crystal	space group	case	method	remark	result
HoCoNi2Be2	Cmmm	-	DFT-r2SCAN	the crystal is unstable	energy released on reaction with solid magnesium 0.22 eV per Mg atom
Ti4Co7Ge6	Im-3m	As on the Co site (6-fold site), 1 in 14	DFT-PBEsol	-	density of states within about 0.4 eV of the Fermi energy 0.912 states/eV per atom; maximum local spin moment 0.002 μ_B
Sr4Sn4O11	P1	-	r²SCAN with spin–orbit coupling	-	relaxation-time-normalized electrical conductivity of the undoped crystal at 900 K 0.0010 ×10¹⁸ per Ω m s
ditellurium pentoxide (Te2O5)	P21	-	Boltzmann equation in r²SCAN	-	wave-like tunneling fraction of the lattice thermal conductivity at 300 K from the Boltzmann transport equation with r2SCAN 3.16 %; highest-to-lowest directional ratio of lattice thermal conductivity κl at 300 K obtained by solving the BTE with r2SCAN force constants 3.05; κ_lat along the lowest-conductivity axis (T = 300 K, BTE, r²SCAN) 3.00 W m⁻¹ K⁻¹; r2SCAN BTE mode-averaged phonon linewidth normalized by frequency at 300 K 1.55 %; r2SCAN BTE lattice thermal conductivity at 300 K, averaged over x, y and z 6.42 W m⁻¹ K⁻¹; isotropically averaged lattice contribution to the thermal conductivity for a crystallite size of 20 nm at 300 K (DFT, r2SCAN) 2.47 W m⁻¹ K⁻¹
NaCdAlF6	Pnma	-	DFT-r2SCAN	-	G 28 GPa; Young modulus 74 GPa
TiTaMo	Cmcm	-	DFT-r2SCAN	-	bare Drude plasma energy 5.08 eV; minimum principal-axis bare plasma energy ħω_p,min 3.78 eV; energy of the lowest plasmon mode 14.42 eV; Q_LSP (−ε′/ε″) at 633 nm 0.27; αs (opaque sample) 36 %; luminous transmittance of a 10 nm thick film 22 %
Sn4Ge2Si3C3	Cm	-	optPBE-vdW	-	density of states within about 0.4 eV of the Fermi energy 0.192 states/eV per atom; mixing energy relative to Ge2SiC and Sn2SiC in the P3m1 structure 9.547 meV per atom
VO(PO4)	P4/n	at 600 K	r²SCAN+rVV10	-	a-axis lattice thermal conductivity of a single 100 nm grain 5.3 W m⁻¹ K⁻¹; lattice contribution to the thermal conductivity along b within one grain of size 100 nm 5.3 W m⁻¹ K⁻¹; intragranular κ_lat along the c axis (grain size 100 nm) 1.6 W m⁻¹ K⁻¹